DFT results

Calculations on monoclinic Ti3TaAl4 in C2/m, monoclinic with PBEsol yield a unit cell volume (Z = 2) of 254.1 Å³ and a volume per atom of 15.88 Å³.

Calculations on tetragonal Hg5Cd5Te2S8 in I-4, tetragonal with r²SCAN+rVV10 yield a unit cell volume of 2146 Å³ and a number of formula units Z of 4.